DFT results

[r2SCAN] Zn5SSe2Te2 (Imm2): unit cell volume = 485.5 Å³, number of formula units Z = 2, volume per atom = 24.28 Å³